Simulation summary

r2SCAN+rVV10 run on Be4ZnTe5 (No. 82) finished: cell volume = 468.6 Å³, number of atoms in the cell = 20
MACE-MPA-0 (machine-learned potential) run on MnCo2Pd (P4mm) finished: volume of the conventional unit cell (4 atoms) = 52.08 Å³
PET-MAD-S 1.6 (machine-learned potential) run on SnGeSi2O8 (No. 12) finished: unit cell volume = 220.3 Å³, number of formula units Z = 2, volume per atom = 9.181 Å³
HSE12 run on InPd2Pt2 (No. 71) finished: volume of the conventional unit cell (Z = 2) = 158.4 Å³
r2SCAN+D3(BJ)-ATM+SOC run on Cs2SnBr4I2 (I4/mmm) finished: unit cell volume (Z = 2) = 698.9 Å³
PET-OMat-S+D3(BJ) (machine-learned potential) run on InSc2La3N6 (No. 156) finished: conventional cell volume = 177.1 Å³, number of atoms in the cell = 12
r2SCAN+U run on TiVO4 (C2/m) finished: unit cell volume = 244.8 Å³, number of formula units Z = 4
PET-OMat-S (machine-learned potential) run on CoSc3C4 (No. 71) finished: cell volume = 178.4 Å³, number of formula units Z = 2